DFT results

[r²SCAN+rVV10] monoclinic MoO2 (010) deposited on Li2O (111) (remark: this method failed a lab check: work of separation): work of separation = 0.538 J m-2
[DFT-LDA] Na2CdZnP2 (space group P-6m2, no. 187): formation enthalpy = -0.31 eV atom⁻¹
[GGA-PBEsol] Mg3Zn3Se5Te (space group P3m1, no. 156), at the lattice parameters of Cd3Zn3Se5Te: optical absorption threshold at 10 per micron = 2.879 eV, reflectance (589 nm) = 23.22 %, optical constant n at 589 nm = 2.838, extinction coefficient k at 589 nm = 0.233, optical constant n at 193 nm = 1.968, extinction coefficient k at 193 nm = 2.087
[r²SCAN] Sc2Ir (space group Fd-3m, no. 227): ⟨V_Bader⟩(Sc) = 12.6 Å^3, ⟨V_Bader⟩(Ir) = 30.8 Å^3
[r²SCAN + SOC] In2GeTe4 (space group I-42m, no. 121), electrons as charge carriers (remark: The undoped crystal's own electrons and holes change the coefficient by 10 μV/K or more up to 10¹⁹ per cm³ at 300 K, up to 10²⁰ at 600 K and up to 10²⁰ at 900 K, and the second set's often at heavier doping and lower temperature too. Those values hang on the gap, and on giving electrons and holes the same relaxation time. r2SCAN usually makes a gap too narrow. HSE06 gives these bands a gap of 0.29 eV): thermopower at 300 K for a doping level of 1e+18 cm⁻³ = -51 μV K⁻¹, thermopower at 300 K for a doping level of 1e+19 cm⁻³ = -136 μV K⁻¹, thermopower at 300 K for a doping level of 1e+20 cm⁻³ = -77 μV K⁻¹, thermopower at 300 K for a doping level of 1e+21 cm⁻³ = -23 μV K⁻¹
[GGA-PBEsol] Li2Tl2SSe3 (space group C2, no. 5) (remark: doubtful): mean clamped-ion dielectric constant = 7.805, zero-frequency electronic refractive index (directional average) = 2.794
[r²SCAN+rVV10] InBr (010) deposited on TiO2 (100) [P42/mnm]: work of separation = 0.299 J m-2, shortest nearest-neighbour distance across the interface = 2.86 Å, interface dipole potential = -0.796 eV
[r²SCAN] Hf4MnZn3 (space group P4/mmm): wavelength of the reflectance dip = 480 nm, R_min at the reflectivity dip = 50 %